Simulation summary

## Li$_3$KI$_4$ (I-42m, #121)
r2SCAN results
magnetic moment per atom: 0.00 μB/atom

## beta-hafnium molybdate (C2/c, #15)
r2SCAN results
ε(0): 12.7